Calculated properties

[DD-r2SCANH] AlPO4 [P21]: DD-r²SCANH E_g(min. direct) − E_g(fundamental) = 0.01 eV